Calculated properties

BiSi2Se6 in No. 2 by r2SCAN+rVV10 => unit cell volume (18 atoms) 549.9 Å³
La-Au-Sn compound LaAuSn in No. 186 by DFT (PBEsol) => unit cell volume (6 atoms) 151.4 Å³, volume per atom 25.24 Å³
TiNbRu2 in P4/mmm by DFT (PBEsol) => unit cell volume (4 atoms) 59.04 Å³, volume per atom 14.76 Å³
Rb2O in P42/mnm by ωB97X => unit cell volume 181.7 Å³, number of formula units Z 2, volume per atom 30.28 Å³
RbB4CN3 in No. 56 by r2SCAN meta-GGA => unit cell volume 515.5 Å³, number of atoms in the cell 36, volume per atom 14.32 Å³
GeH3BrClF in Pnma by rVV10 => unit cell volume (28 atoms) 527.0 Å³, volume per atom 18.82 Å³
ordered InTe0.5Se0.5 in No. 8 by MACE-MPA-0+D3(BJ) (machine-learned potential) => unit cell volume 258.8 Å³, number of atoms in the cell 8, volume per atom 32.35 Å³
rubidium lanthanum chloride (Rb3LaCl6) in No. 167 by HSE06 hybrid DFT => unit cell volume (hexagonal axes, Z = 6) 2323 Å³
mercury zinc bismuth bromide (HgZnBiBr) in No. 156 by DFT-LDA => unit cell volume 124.3 Å³, number of atoms in the cell 4
scandium germanide (ScGe) in No. 63 by r2SCAN meta-GGA => unit cell volume (16 atoms) 306.4 Å³
Ta-In-Bi compound Ta6InBi in No. 200 by DFT (PBEsol) => unit cell volume 148.4 Å³, number of atoms in the cell 8
holmium manganese chromium selenide (Ho3MnCrSe7) in No. 173 by DFT (PBE) => unit cell volume 569.3 Å³, number of atoms in the cell 24
Zr-Al-Ga compound ZrAl2Ga in No. 139 by DFT-LDA => unit cell volume (Z = 2) 134.0 Å³
niobium manganese chromium boride (Nb4MnCrB4) in No. 83 by r2SCAN meta-GGA => unit cell volume 113.1 Å³, number of formula units Z 1
Tl3CrSb2Se6 in No. 12 by r2SCAN+rVV10 => unit cell volume 635.0 Å³, number of formula units Z 2, volume per atom 26.46 Å³
magnesiochromite (MgCr2O4) by LAK => unit cell volume 591.9 Å³, number of formula units Z 8, volume per atom 10.57 Å³
As4S4TeSe in Imm2 by r2SCAN+D3(BJ) => unit cell volume 564.9 Å³, number of formula units Z 2
Zr-Ru-Cu compound Zr4RuCu in No. 97 by DFT (PBEsol) => unit cell volume 224.5 Å³, number of formula units Z 2
PSBr in No. 40 by optB86b-vdW => unit cell volume 338.2 Å³, number of atoms in the cell 12, volume per atom 28.18 Å³
thallium platinum iodide (Tl2PtI6) in No. 14 by r2SCAN+rVV10 => unit cell volume 648.0 Å³, number of formula units Z 2
Co4Si3B in No. 146 by r2SCAN meta-GGA => unit cell volume (hexagonal axes) 239.5 Å³, number of formula units Z 3, volume per atom 9.980 Å³
CsNaMn2As2 in P4mm by r2SCAN meta-GGA => unit cell volume 161.2 Å³, number of formula units Z 1
cobalt rhodium antimonide (Co3RhSb4) in No. 10 by r2SCAN meta-GGA => unit cell volume (8 atoms) 139.4 Å³
cadmium beryllium selenide (Cd4BeSe5) in No. 82 by r2SCAN+rVV10 => unit cell volume (20 atoms) 511.8 Å³